## Ag3TeS in P-1, (010) surface
RPA, on RPBE's structures results
remark: relaxed again into space group C2/m, with a volume 30% larger than its try's
ΔE_ads of OH at the RPA level: 1.69 eV

## zircon-type LuVO4 in I41/amd, (110) surface plane, sites: 1
RPA, on RPBE's structures results
ΔE_ads of OH at the RPA level: 1.80 eV